Simulation summary

Task: estimate the r2SCAN result for ordered TiGe0.5Si0.5 in P2_1/m, #11.
Answer: E above hull 15 meV/atom, cohesive energy per atom 5.19 eV/atom, total density of states (TDOS) at EF 0.24 per eV per atom, unrenormalised electronic heat capacity coefficient 1.14 mJ/(mol K²) and density 5.32 g/cm^3

Q: What does PET-OMAD-S (machine-learned potential) give for Hf2N2S in P-3m1, #164?
A: The softest optical mode frequency at q = 0 (negative if unstable) is 118.4 cm^-1, the directionally averaged linear coefficient of thermal expansion (CTE) at 300 K is 6.796 10⁻⁶/K, the CTE perpendicular to c at 300 K is 4.622 10⁻⁶/K, the c-axis coefficient of thermal expansion (CTE) at 300 K is 11.15 10⁻⁶/K, the average Grüneisen parameter at 300 K is 1.492 and the heat capacity at 300 K under constant pressure is 98.85 J/(mol K).

Q: What does r²SCAN, harmonic, at constant volume give for cubic titanium trialuminide (TiAl3)?
A: The constant-volume heat capacity at 298 K (r2SCAN, harmonic approximation) is 87.2 J/(mol K).
When TiAl3 (I4/mmm) is measured, the heat capacity is 98.38 J/(mol K) (298 K).

Q: What does PBEsol+DMFT give for NbNiSi in P4/nmm, #129?
A: The electronic specific-heat coefficient γ is 7.218 mJ/(mol K²).